tetragonal Ni₅Fe₄ (I4/mmm, No. 139)
functional: r2SCAN+rVV10
cell volume V: 199.0 Å³
number of formula units Z: 2
volume per atom: 11.06 Å³

ZnGeN2 (P21/c)
functional: PBEsol
volume of the conventional unit cell: 191.0 Å³
number of atoms in the cell: 16

tetragonal Zr₂Cu
functional: RPBE
unit cell volume: 119.8 Å³
number of atoms in the cell: 6

CuFeO(AsO4) (C2/c)
functional: HSE06
unit cell volume (32 atoms): 380.2 Å³
volume per atom: 11.88 Å³

Sc7Cl10 (C2/m)
functional: PBEsol
conventional cell volume (34 atoms): 801.7 Å³
volume per atom: 23.58 Å³

monoclinic Ga₄STe₅ (C2/m, No. 12)
functional: r2SCAN
remark: doubtful: this method may have relaxed the cell to another structure than the given one
conventional cell volume (20 atoms): 533.5 Å³

orthorhombic CoSi (Immm, No. 71)
functional: HSE06
cell volume V (Z = 4): 89.16 Å³
volume per atom: 11.14 Å³

trigonal Cd₄STe₃ (P3m1, No. 156)
functional: Stillinger-Weber (force field)
unit cell volume: 252.1 Å³
number of atoms in the cell: 8

tetragonal CuPd₃Pt₂ (P4/mmm, No. 123)
functional: r2SCAN
unit-cell volume (6 atoms): 86.67 Å³

orthorhombic ZnPd₂ (Pnma, No. 62)
functional: PET-OMat-S (machine-learned potential)
cell volume V (12 atoms): 177.8 Å³

monoclinic Li₃AsF₆ (C2/m, No. 12)
functional: r2SCAN
conventional cell volume: 458.0 Å³
number of atoms in the cell: 40

Be3(BO3)F3 (Cmc21)
functional: r2SCAN
unit-cell volume (Z = 4): 516.8 Å³